Calculated properties

Compound  Symmetry  Functional  Reflectance (450 nm) [%]  Reflectance (550 nm) [%]  Reflectance (633 nm) [%]  Reflectance (650 nm) [%]
hexagonal intermetallic Zr3PdCu2Al3  P-62m  r²SCAN  52  52  54  54
monoclinic AgICl  C2/m  r2SCAN+rVV10  30  40  47  47
AlHf3N2  P63/mmc  r²SCAN  54  64  63  61
tetragonal intermetallic TaV2Mo  P4/mmm  r²SCAN  56  58  55  55
orthorhombic neodymium palladium germanide Nd2Pd3Ge5  Ibam  r²SCAN  50  52  54  55
orthorhombic intermetallic La3Cu2In9  Immm  r²SCAN  57  58  59  60
tetragonal yttrium nickel silicide YNi2Si2  I4/mmm  r²SCAN  38  38  48  50
tetragonal niobium manganese silicide NbMnSi  P4/nmm  r²SCAN  49  54  54  54
orthorhombic intermetallic TcAl6  Cmcm  r²SCAN  55  54  56  56
tetragonal intermetallic HfZn2In  P4/mmm  r²SCAN  52  54  51  49
Hf2Cu2Ga3  C2/m  r²SCAN  50  51  51  51
orthorhombic intermetallic Ti2RhGa  Cmmm  r²SCAN  51  58  56  55
hexagonal intermetallic Ce7Ni3  P6_3mc  r²SCAN  60  58  61  62
Ca2InSn  P21/m  r²SCAN  48  45  49  48
orthorhombic intermetallic Nb12RhSn3  Pmmm  r²SCAN  56  62  65  65
orthorhombic intermetallic LaZn7  Immm  r²SCAN  59  62  62  63